DFT results

With r2SCAN, we obtain for La2Ir3PtGa4 in P-4m2 a principal EFG component V_zz at the La site of 3.51 ×10²¹ V/m², an asymmetry parameter of the electric field gradient at La of 0.30, an abs(C_Q) for La of 17.5 MHz and a frequency of the uppermost La NQR line of 3.71 MHz.
With LDA, we obtain for substitutional Cd on the Au site in SrAuSi in P6̄m2 (1/8 substitution) (remark: doubtful: it includes the strain energy of another functional's geometry) a substitutional energy of 1.0 eV.
Calculations on Sr2ZnO2Cl2 in C2/m with AM05 yield a CBM effective mass of 0.42 mₑ.
With r2SCAN, we obtain for Mg₂IrPd in P4/mmm an unscreened Drude plasma energy of 5.87 eV, a smallest eigenvalue of the unscreened plasma frequency tensor of 5.64 eV, a first (lowest) plasmon energy of 15.74 eV, a negative of the ratio of the real to the imaginary part of the permittivity at 633 nm of 0.53, a solar absorptance α_s (opaque) of 35 % and a T_vis of a 10 nm film of 28 %.
Calculations on substitutional Mg on the Y site in SrY₂Si₃O₁₀ in P1̄ (lattice site 2i, frac. coords [0.34, 0.24, 0.69]) with r2SCAN with HSE06 band edges (remark: further charges may be stable) yield a number of unpaired electrons in the 0 charge state of 1 and a number of unpaired electrons in the -1 charge state of 0.00.
Calculations on RbLiPtCl₆ in P312 with r2SCAN+rVV10 shifted to the HSE06 gap yield a n(0) of 1.84, a high-frequency dielectric constant of 3.40, an index of refraction at 589 nm of 1.91, a static electronic birefringence of 0.028, an optical anisotropy Δn (589 nm) of 0.041 and an Abbe number (ν_d) of 16.
Calculations on melt-quenched amorphous germanium-tellurium-selenium (16 at.% Ge, 9 at.% Te and 75 at.% Se) with r2SCAN+rVV10 (remark: a learned potential made the glass; its conductivities tend to be high) yield a Cahill-Watson-Pohl minimum thermal conductivity at T = 300 K of 0.24 W/(m·K), a Cahill-Pohl minimum thermal conductivity at high temperature of 0.24 W/(m·K), a P-wave velocity V_P of 2.08 km/s and a transverse sound velocity v_t of 1.13 km/s.
With r2SCAN, we obtain for Ca₃Ga₂Al₉ in Immm a Ca 3d PDOS at E_F (states/eV/Ca atom) of 0.29, a Ga 4s PDOS at E_F (states/eV/Ga atom) of 0.10, a Ga 4p PDOS at E_F (states/eV/Ga atom) of 0.17 and an Al 3p PDOS at E_F (states/eV/Al atom) of 0.24.
With r2SCAN+rVV10, we obtain for Li2AgPbCl6 in C2/c a V/N of 23 Å³ per atom.
Calculations on CoRu₃As₈ in P2/m with r2SCAN yield a width of the hyperbolic frequency range of 0.00 eV and a mean imaginary part of the interband dielectric function from 800 to 2500 nm of 5.8.
Calculations on F4̄3m GaAs (100) grown on Pnnm FeP₂ (101) with r2SCAN+rVV10 yield a work of separation of 2.16 J/m^2, a d_min (film–substrate) of 2.33 Å and an interfacial dipole of 0.642 eV.
Calculations on Ca2Al2O5 in Ima2 with r2SCAN with HSE06 band edges (remark: only lower bounds) yield a p-type doping limit above the VBM of 0.32 eV and an n-type doping limit (E_CBM − E_F) of 0.65 eV.